Simulation summary

CaLa2GeO6 (R-3) / DFT (r2SCAN) / bandgap pressure coefficient αP: 25.2 meV/GPa / calculated ∂Eg/∂(ln V): -3.57 eV / calculated dE_g^dir/d ln V: -2.66 eV / hydrostatic bulk modulus: 141 GPa
K2BaPu3O12 (P-1, No. 2) / r2SCAN+U / energy above the convex hull: 67 meV/atom / density: 6.01 g/cc